Computed values

crystal, symmetry, functional, result
BaCuO6Te2, C2/c, r²SCAN, magnetic moment 0.00 μB/formula unit
Ba2LaO6Sb, R-3, r²SCAN, net moment per formula unit 0.00 μB
Li6Si2Zn5, R3m, r2SCAN+rVV10, magnetic moment 0.00 μB/formula unit
O8Ti3Zn2, Pc, r²SCAN, magnetic moment 0.00 μB/formula unit